Simulation summary

formula & symmetry & system & experimental value & method & remark & result \\
\hline
Hg$_{3}$Bi$_{4}$Sb$_{2}$ & P$\bar{1}$ & - & - & r2SCAN+rVV10 & - & C$_{24}$ -5.6 GPa; C$_{25}$ 2.5 GPa; C$_{26}$ 4.4 GPa; C$_{34}$ 0.8 GPa; C$_{35}$ 2.6 GPa; C$_{36}$ 2.9 GPa \\
ScZn2Ga & Cmcm & - & - & r2SCAN & - & orbital-resolved DOS at E$_{F}$ for Sc 3d (eV⁻¹ per Sc atom) 1.05; orbital-resolved DOS at E$_{F}$ for Zn 3d (eV⁻¹ per Zn atom) 0.012; orbital-resolved DOS at E$_{F}$ for Ga 4s (eV⁻¹ per Ga atom) 0.014; orbital-resolved DOS at E$_{F}$ for Ga 4p (eV⁻¹ per Ga atom) 0.27 \\
spinel Zr$_{3}$N$_{4}$ & - & free carriers (electrons) & - & r2SCAN + spin-orbit coupling & The undoped crystal's own electrons and holes change the coefficient by 10 μV/K or more up to 10¹⁸ per cm³ at 900 K, and the second set's often at heavier doping and lower temperature too. Those values hang on the gap, and on giving electrons and holes the same relaxation time. r2SCAN usually makes a gap too narrow. HSE06 gives these bands a gap of 1.59 eV & (PF/τ)_max (300 K) 5.5 ×10¹⁰ W/(m K² s); (PF/τ)_max (600 K) 15 ×10¹⁰ W/(m K² s); (PF/τ)_max (900 K) 28 ×10¹⁰ W/(m K² s) \\
C$_{4}$H$_{14}$Br$_{2}$N$_{2}$ & P2$_{1}$/c & - & - & r2SCAN+rVV10 & - & ratio of bulk modulus to shear modulus 2.81; v$_{l}$ 3.52 km/s; shear-wave speed c$_{s}$ 1.73 km/s; average speed of sound 1.94 km/s; Θ$_{D}$ 270 K; lower limit of lattice thermal conductivity 0.84 W m-1 K-1 \\
YFe$_{2}$SiP & I4mm & - & - & r2SCAN & - & density of states at the Fermi energy 0.51 per eV per atom \\
Ga$_{2}$SSe$_{2}$ & Cm & - & - & PBEsol & doubtful: it relaxed to a cell whose proportions differ from the given one's by over 8% & G$_{VRH}$ 21.10 GPa; E$_{VRH}$ 52.06 GPa; Hill-averaged Poisson ratio 0.233; longitudinal wave velocity of the polycrystalline aggregate 3.623 km/s; speed of sound (shear waves, polycrystal) 2.136 km/s; Θ$_{D}$ (elastic) 245.5 K \\
TlErSe2 & R-3m & - & - & HSE06 & - & n$_{i}$ at 900 K 2.8e+15 cm⁻³ \\
Ba2SeH2 & P-3m1 & - & - & mBEEF & - & CBM effective mass 0.72 m_0 \\
amorphous Mo$_{72}$Ti$_{16}$Y$_{12}$ (at.%) & - & - & - & r2SCAN & a learned potential made the glass; some cells are partly ordered & volumetric mass density 8.12 g/cm^3 \\
Tl3P11 & Pbcn & - & - & DD-r2SCANH with spin-orbit coupling & - & calculated band-gap energy 1.27 eV \\
Ba$_{2}$ScO$_{4}$ & I4/mmm & - & - & PBEsol & - & minority-spin plasma energy 1.6 eV; N(E$_{F}$) for minority spin 0.86 per eV per atom; λ$_{ep}$ (minority spin) 0.85; electron–phonon transport coupling constant λ$_{tr}$ for minority-spin carriers 0.83 \\
Mn3O4 & I41/amd & - & bulk modulus = 137.4 GPa & r2SCAN+U & - & B$_{0}$ 142 GPa \\